Simulation summary

formula & symmetry & method & result \\
\hline
Be2Hg3Zn3S8 & P3m1 & DFT-PBE & conventional cell volume 336.3 Å³; number of formula units Z 1 \\
Li2RaSiS4 & I-42m & r2SCAN+D3(BJ) & conventional cell volume 360.0 Å³; number of formula units Z 2 \\
Hg4B4O8·H2O & C2 & DFT-r2SCAN & conventional cell volume 545.3 Å³; number of formula units Z 2; volume per atom 14.35 Å³ \\
Zr4Hf5Ti3V4 & I4mm & DFT-PBEsol & conventional cell volume (32 atoms) 591.3 Å³ \\
Al2SeSBr2 & Cm & r2SCAN+rVV10 & conventional cell volume 324.6 Å³; number of atoms in the cell 12; volume per atom 27.05 Å³ \\
V2Co3Ni & Cmmm & DFT (LDA) & conventional cell volume (Z = 2) 126.0 Å³ \\
α-Si3N4 & P31c & DFT-PBEsol & conventional cell volume (Z = 4) 297.3 Å³ \\
hafnium silicate & Cmmm & DFT-PBE & conventional cell volume (12 atoms) 123.0 Å³ \\
Ti3ReCo2 & P4/mmm & OFR2 & conventional cell volume (Z = 1) 80.86 Å³ \\
BeHg3Se2Te2 & Pmm2 & rSCAN & conventional cell volume (Z = 1) 232.4 Å³ \\
PbMgS2 & P-6m2 & r2SCAN+rVV10 & conventional cell volume (Z = 2) 237.0 Å³ \\
In2GaSb3 & I-4m2 & PET-OMAD-S (machine-learned potential) & conventional cell volume (Z = 2) 390.1 Å³ \\